First-principles data

MgSeO3 (space group Pnma) / HSE06 hybrid DFT / computed bandgap: 5.6 eV